We ran r2SCAN+rVV10 with dielectric-dependent hybrid r2SCAN band edges on the GaSb(110)/CuInTe$_{2}$(110) heterojunction (remark: this method missed its lab check) and found that its band offset CBM(GaSb) − CBM(CuInTe$_{2}$) is 0.05 eV.
When the rhombohedral GeTe(11$\bar{2}$0)/RuSb$_{2}$(010) heterojunction is calculated with r2SCAN+rVV10 with HSE06 band edges, the band offset CBM(GeTe) − CBM(RuSb$_{2}$) is 0.583 eV.
We ran r2SCAN+rVV10 on F-43m InP(110) on I-42d CuAlTe2(110) (remark: this method missed its lab check) and found that its band offset CBM(InP) − CBM(CuAlTe$_{2}$) is -1.20 eV.